Simulation summary

| compound | method | remark | result |
|---|---|---|---|
| In0.1875Al0.0625Ga0.75N/AlN on Al0.3125Ga0.6875N(10−10) | HSE06 + SOC | - | conduction-band offset (AlN minus In0.1875Al0.0625Ga0.75N) 1.60 eV; calculated energy gap of In0.1875Al0.0625Ga0.75N 2.76 eV; calculated energy gap of AlN 5.32 eV |
| interface of AlAs1−xPx (x = 0.125) with InxGa1−xP (x = 0.375), (110) orientation, at the in-plane lattice constant of GaAs | HSE06 + SOC | - | conduction-band offset (In0.375Ga0.625P minus AlAs0.875P0.125) 0.116 eV; valence-band offset (AlAs0.875P0.125 minus In0.375Ga0.625P) -0.168 eV; calculated energy gap of AlAs0.875P0.125 1.987 eV; calculated energy gap of In0.375Ga0.625P 1.935 eV |
| interface of KTaO3 with NaTaxSb1−xO3 (x = 0.75), (001) orientation, at the in-plane lattice constant of SrTiO3 | a dielectric-dependent hybrid + SOC | this method failed a lab check: barrier for electrons | conduction-band offset (NaTa0.75Sb0.25O3 minus KTaO3) 0.620 eV |
| Cd0.1875Mg0.8125Se/MgSe0.8125Te0.1875 on InP(001) | HSE06 + SOC | - | conduction-band offset (MgSe0.8125Te0.1875 minus Cd0.1875Mg0.8125Se) 0.330 eV; valence-band offset (Cd0.1875Mg0.8125Se minus MgSe0.8125Te0.1875) -0.473 eV; calculated energy gap of Cd0.1875Mg0.8125Se 3.011 eV; calculated energy gap of MgSe0.8125Te0.1875 2.869 eV |
| interface of β-AlxIn1−xGaO3 (x = 0.75) with β-(AlxGa1−x)2O3 (x = 0.375), (010) orientation, at the in-plane lattice constant of β-Ga2O3 | a dielectric-dependent hybrid + SOC | - | conduction-band offset (β-Al0.75Ga1.25O3 minus β-Al0.75In0.25GaO3) 0.241 eV; calculated energy gap of β-Al0.75In0.25GaO3 5.541 eV; calculated energy gap of β-Al0.75Ga1.25O3 5.781 eV |
| Hg0.6875Cd0.3125Te/CdTe on CdTe(001) | HSE06 + SOC | - | conduction-band offset (CdTe minus Hg0.6875Cd0.3125Te) 0.822 eV; valence-band offset (Hg0.6875Cd0.3125Te minus CdTe) 0.339 eV; calculated energy gap of Hg0.6875Cd0.3125Te 0.105 eV; calculated energy gap of CdTe 1.27 eV |
| InAs/GaAs0.125Sb0.875 on InAs(001) | HSE06 + SOC | - | conduction-band offset (GaAs0.125Sb0.875 minus InAs) 0.730 eV; valence-band offset (InAs minus GaAs0.125Sb0.875) -0.542 eV; calculated energy gap of InAs 0.300 eV; calculated energy gap of GaAs0.125Sb0.875 0.487 eV |
| interface of InAs1−xPx (x = 0.25) with InxGa1−xAs (x = 0.9375), (001) orientation, at the in-plane lattice constant of GaSb | HSE06 + SOC | - | conduction-band offset (In0.9375Ga0.0625As minus InAs0.75P0.25) -0.121 eV; valence-band offset (InAs0.75P0.25 minus In0.9375Ga0.0625As) -0.074 eV; calculated energy gap of InAs0.75P0.25 0.435 eV; calculated energy gap of In0.9375Ga0.0625As 0.241 eV |
| interface of Al0.6875Ga0.3125As0.5625Sb0.4375 with InxAl1−xAs (x = 0.1875), (001) orientation, at the in-plane lattice constant of InP | HSE06 + SOC | - | conduction-band offset (In0.1875Al0.8125As minus Al0.6875Ga0.3125As0.5625Sb0.4375) -0.210 eV; valence-band offset (Al0.6875Ga0.3125As0.5625Sb0.4375 minus In0.1875Al0.8125As) 0.437 eV; calculated energy gap of Al0.6875Ga0.3125As0.5625Sb0.4375 1.526 eV; calculated energy gap of In0.1875Al0.8125As 1.753 eV |
| interface of AlxGa1−xP (x = 0.25) with AlxGa1−xP (x = 0.4375), (001) orientation, at the in-plane lattice constant of GaP | HSE06 + SOC | - | conduction-band offset (Al0.4375Ga0.5625P minus Al0.25Ga0.75P) -0.115 eV; valence-band offset (Al0.25Ga0.75P minus Al0.4375Ga0.5625P) 0.105 eV; calculated energy gap of Al0.25Ga0.75P 2.226 eV; calculated energy gap of Al0.4375Ga0.5625P 2.216 eV |
| interface of CdTe with Zn0.1875Mg0.8125Se0.125Te0.875, (001) orientation, at the in-plane lattice constant of CdTe | HSE06 + SOC | - | conduction-band offset (Zn0.1875Mg0.8125Se0.125Te0.875 minus CdTe) 0.726 eV; valence-band offset (CdTe minus Zn0.1875Mg0.8125Se0.125Te0.875) 0.462 eV; calculated energy gap of CdTe 1.27 eV; calculated energy gap of Zn0.1875Mg0.8125Se0.125Te0.875 2.45 eV |
| interface of HgxMg1−xS (x = 0.6875) with Zn0.875Mg0.125Se0.5625Te0.4375, (001) orientation, at the in-plane lattice constant of InP | HSE06 + SOC | - | conduction-band offset (Zn0.875Mg0.125Se0.5625Te0.4375 minus Hg0.6875Mg0.3125S) 1.348 eV; valence-band offset (Hg0.6875Mg0.3125S minus Zn0.875Mg0.125Se0.5625Te0.4375) -0.635 eV; calculated energy gap of Hg0.6875Mg0.3125S 1.300 eV; calculated energy gap of Zn0.875Mg0.125Se0.5625Te0.4375 2.012 eV |